We ran HSE06 on Zn2Si in Fm-3m and found that its conventional cell volume is 205.3 Å³ and its number of atoms in the cell is 12. When cubic KCdF3 is calculated with r²SCAN+D4, the conventional cell volume (Z = 1) is 84.64 Å³. When W2Rh in Fd-3m is calculated with rev-vdW-DF2, the conventional cell volume (Z = 8) is 384.6 Å³. We ran OFR2 on CaAlNi4 in F-43m and found that its conventional cell volume is 317.1 Å³, its number of formula units Z is 4 and its volume per atom is 13.21 Å³. We ran r2SCAN on Ba4AsSe2F in P2/m and found that its conventional cell volume (8 atoms) is 276.4 Å³ and its volume per atom is 34.55 Å³. When alpha-HAlO2 is calculated with SevenNet-0 (machine-learned potential), the conventional cell volume (16 atoms) is 120.3 Å³ and the volume per atom is 7.516 Å³. We ran r2SCAN on In3Ga3P2Sb4 in C222 and found that its conventional cell volume (Z = 2) is 689.2 Å³. We ran r2SCAN on scheelite-type BaMoO4 in I41/a and found that its conventional cell volume (24 atoms) is 406.3 Å³. When KVMoO6 in P-1 is calculated with r²SCAN+rVV10, the conventional cell volume is 258.3 Å³, the number of formula units Z is 2 and the volume per atom is 14.35 Å³. We ran r2SCAN on TiNb2Cu in P4/nmm and found that its conventional cell volume (8 atoms) is 129.0 Å³. We ran LDA on SnGe in P63/mmc and found that its conventional cell volume is 91.52 Å³, its number of formula units Z is 2 and its volume per atom is 22.88 Å³. We ran r²SCAN+rVV10 on MgAl2Te2S2 in R-3m and found that its conventional cell volume (hexagonal axes, Z = 3) is 547.5 Å³ and its volume per atom is 26.07 Å³.